Simulation summary

C-type VP3O9 (space group Cc) by r2SCAN+U => calculated electronic band gap 1.62 eV
Sr3Cu2Zn2As4 (space group P-3m1) by HSE06 => calculated electronic band gap 0.51 eV
Sr2Mg2HfScPt4 (space group C222) by HSE06 => calculated electronic band gap 0.00 eV
Sc2S3 (space group C2/m) by HSE06 => calculated electronic band gap 2.05 eV [experiment: Sc2S3 (Fddd): band gap 2.8 eV]
BaCeCuSeS2 (space group Cmcm) by HSE06 => calculated electronic band gap 2.18 eV
β1-Ni3Si, +2% strain applied along the [110] axis by HSE06 => calculated electronic band gap 0.00 eV [experiment: unstrained Ni3Si (Pm-3m): band gap 0 eV (metallic, no gap)]
HgZnSn2Bi4 (space group I-4) by HSE12s => calculated electronic band gap 0.00 eV
Na5Co2S4Br (space group I4mm) by HSE06 => calculated electronic band gap 3.61 eV
Ti3B2 (space group P4/mbm), in the V3B2 lattice by HSE06 => calculated electronic band gap 0.00 eV
AgRhSnS4 (space group Imma) by r²SCAN => calculated electronic band gap 0.88 eV
Heusler NbNi2Sn by LDA => calculated electronic band gap 0.00 eV [experiment: band gap 0 eV (Heusler, a metal, no gap)]
RhGa3 (space group P42/mnm) by HSE06 => calculated electronic band gap 0.00 eV
Na2HfGeSe4 (space group P2/m) by HSE06 => calculated electronic band gap 0.93 eV
CaMg2Bi2 (space group P-3m1), at the r2SCAN+rVV10 geometry by G0W0@HSE06 => calculated electronic band gap 1.47 eV
Ge2Nb2O7 (space group C2/m) by r²SCAN (remark: doubtful) => calculated electronic band gap 1.72 eV
C6H14N4 (space group C2/c) by r2SCAN+rVV10 => calculated electronic band gap 3.32 eV